tetragonal Pb2CdSnTe4 (P4mm, tetragonal)
functional: WC
mean density of states in a window of roughly ±0.2 eV centred on EF: 0.122 states/eV per atom

TiOs2Pb (Fm-3m)
functional: LDA
calculated E_gap: 0.00 eV